{"formula": "Br4 Hg1 Li2", "sg": "I4̄, #82", "xc": "r2SCAN+rVV10", "specific heat capacity at constant volume c_V (T = 298 K) [J/g·K]": 0.306}
{"formula": "Cu1 Ge4 Ho2 O12", "sg": "P1̄, #2", "xc": "r2SCAN", "specific heat capacity at constant volume c_V (T = 298 K) [J/g·K]": 0.398}
{"formula": "mawbyite (PbFe₂(AsO₄)₂(OH)₂)", "xc": "r2SCAN+U", "specific heat capacity at constant volume c_V (T = 298 K) [J/g·K]": 0.464}
{"formula": "MgFe3Cr8O16", "sg": "P-4m2", "xc": "r2SCAN+U", "specific heat capacity at constant volume c_V (T = 298 K) [J/g·K]": 0.586}
{"formula": "Eu1 P1 S3", "sg": "P2₁/c, #14", "xc": "r2SCAN", "specific heat capacity at constant volume c_V (T = 298 K) [J/g·K]": 0.387}
{"formula": "Na1 S2 Tb1", "sg": "R3̄m, #166", "xc": "r2SCAN", "specific heat capacity at constant volume c_V (T = 298 K) [J/g·K]": 0.379}
{"formula": "calcite-type scandium borate", "xc": "r2SCAN", "specific heat capacity at constant volume c_V (T = 298 K) [J/g·K]": 0.751}
{"formula": "berlinite (AlPO4)", "sg": "P3121", "xc": "r2SCAN", "specific heat capacity at constant volume c_V (T = 298 K) [J/g·K]": 0.737}
{"formula": "Cl6 O1 Yb4", "sg": "P6₃mc, #186", "xc": "r2SCAN", "specific heat capacity at constant volume c_V (T = 298 K) [J/g·K]": 0.280}
{"formula": "K8Bi2Se", "sg": "Immm", "xc": "r2SCAN+rVV10", "specific heat capacity at constant volume c_V (T = 298 K) [J/g·K]": 0.333}
{"formula": "Cl1 F1 O1 Pb2", "sg": "Cmme, #67", "xc": "r2SCAN", "specific heat capacity at constant volume c_V (T = 298 K) [J/g·K]": 0.239}
{"formula": "Cd1 Cu2 Ge1 S1 Se3", "sg": "Cm, #8", "xc": "r2SCAN", "specific heat capacity at constant volume c_V (T = 298 K) [J/g·K]": 0.324}